{"formula": "PtCu6Au", "sg": "P4/mmm", "xc": "r²SCAN", "unscreened free-carrier plasma energy ħω_p [eV]": 6.33, "minimum unscreened plasma energy over polarizations [eV]": 6.27, "−ε′/ε″ (633 nm)": 0.84, "absorptance averaged over the solar spectrum in the opaque limit [%]": 28, "visible light transmittance of a 10 nm film [%]": 29, "width of the energy range where the principal components of Re ε differ in sign [eV]": 0.00}
{"formula": "lanthanum hafnium nitride (LaHf₄N₆)", "sg": "Cmcm", "xc": "r²SCAN", "unscreened free-carrier plasma energy ħω_p [eV]": 2.96, "minimum unscreened plasma energy over polarizations [eV]": 1.49, "lowest bulk plasmon energy [eV]": 1.53, "threshold photon energy ħω_ib for interband absorption [eV]": 0.65, "transparency window width above the plasmon energy [eV]": 0.13, "absorptance averaged over the solar spectrum in the opaque limit [%]": 66}
{"formula": "Ba2Sr2Pd", "sg": "P4/mmm", "xc": "r²SCAN", "unscreened free-carrier plasma energy ħω_p [eV]": 2.57, "lowest bulk plasmon energy [eV]": 5.36, "−ε′/ε″ (633 nm)": 1.1, "absorptance averaged over the solar spectrum in the opaque limit [%]": 43, "visible light transmittance of a 10 nm film [%]": 60, "width of the energy range where the principal components of Re ε differ in sign [eV]": 0.00}
{"formula": "intermetallic Y₃Sc", "sg": "Pmm2", "xc": "r²SCAN", "unscreened free-carrier plasma energy ħω_p [eV]": 2.71, "minimum unscreened plasma energy over polarizations [eV]": 2.20, "lowest bulk plasmon energy [eV]": 11.92, "−ε′/ε″ (633 nm)": 0.01, "absorptance averaged over the solar spectrum in the opaque limit [%]": 45, "visible light transmittance of a 10 nm film [%]": 26}
{"formula": "Sc₄AsTeSe₂", "sg": "P2/m", "xc": "r²SCAN", "unscreened free-carrier plasma energy ħω_p [eV]": 3.60, "minimum unscreened plasma energy over polarizations [eV]": 2.81, "lowest bulk plasmon energy [eV]": 17.75, "absorptance averaged over the solar spectrum in the opaque limit [%]": 56, "visible light transmittance of a 10 nm film [%]": 60, "width of the energy range where the principal components of Re ε differ in sign [eV]": 0.25}
{"formula": "Ti3RhC", "sg": "Imma", "xc": "r²SCAN", "unscreened free-carrier plasma energy ħω_p [eV]": 3.36, "minimum unscreened plasma energy over polarizations [eV]": 3.25, "lowest bulk plasmon energy [eV]": 11.65, "absorptance averaged over the solar spectrum in the opaque limit [%]": 48, "visible light transmittance of a 10 nm film [%]": 26, "width of the energy range where the principal components of Re ε differ in sign [eV]": 0.00}
{"formula": "intermetallic Sr₂Rh₅Bi₄", "sg": "Fmmm", "xc": "r²SCAN", "unscreened free-carrier plasma energy ħω_p [eV]": 3.05, "minimum unscreened plasma energy over polarizations [eV]": 2.01, "lowest bulk plasmon energy [eV]": 13.16, "absorptance averaged over the solar spectrum in the opaque limit [%]": 47, "visible light transmittance of a 10 nm film [%]": 31, "width of the energy range where the principal components of Re ε differ in sign [eV]": 0.00}
{"formula": "strontium lanthanum copper silicide (SrLaCuSi₃)", "sg": "Fmmm", "xc": "r²SCAN", "unscreened free-carrier plasma energy ħω_p [eV]": 2.60, "minimum unscreened plasma energy over polarizations [eV]": 1.97, "lowest bulk plasmon energy [eV]": 13.72, "absorptance averaged over the solar spectrum in the opaque limit [%]": 56, "visible light transmittance of a 10 nm film [%]": 29, "width of the energy range where the principal components of Re ε differ in sign [eV]": 0.00}
{"formula": "intermetallic SrLa₂MgRh", "sg": "P4/mmm", "xc": "r²SCAN", "unscreened free-carrier plasma energy ħω_p [eV]": 3.06, "minimum unscreened plasma energy over polarizations [eV]": 2.55, "lowest bulk plasmon energy [eV]": 10.11, "−ε′/ε″ (633 nm)": 0.21, "absorptance averaged over the solar spectrum in the opaque limit [%]": 43, "visible light transmittance of a 10 nm film [%]": 33}
{"formula": "CaCo₂Si₂N", "sg": "I4/mmm", "xc": "r²SCAN", "unscreened free-carrier plasma energy ħω_p [eV]": 3.27, "minimum unscreened plasma energy over polarizations [eV]": 2.89, "lowest bulk plasmon energy [eV]": 17.65, "absorptance averaged over the solar spectrum in the opaque limit [%]": 57, "visible light transmittance of a 10 nm film [%]": 37, "width of the energy range where the principal components of Re ε differ in sign [eV]": 0.00}
{"formula": "La2MgRh4As3", "sg": "P-4m2", "xc": "r²SCAN", "unscreened free-carrier plasma energy ħω_p [eV]": 2.88, "minimum unscreened plasma energy over polarizations [eV]": 2.48, "lowest bulk plasmon energy [eV]": 14.58, "absorptance averaged over the solar spectrum in the opaque limit [%]": 49, "visible light transmittance of a 10 nm film [%]": 27, "width of the energy range where the principal components of Re ε differ in sign [eV]": 0.00}
{"formula": "intermetallic Ag₂Zn₅Ga₅", "sg": "C2/m", "xc": "r²SCAN", "unscreened free-carrier plasma energy ħω_p [eV]": 6.52, "minimum unscreened plasma energy over polarizations [eV]": 5.26, "lowest bulk plasmon energy [eV]": 12.36, "−ε′/ε″ (633 nm)": 1.2, "absorptance averaged over the solar spectrum in the opaque limit [%]": 17, "visible light transmittance of a 10 nm film [%]": 10}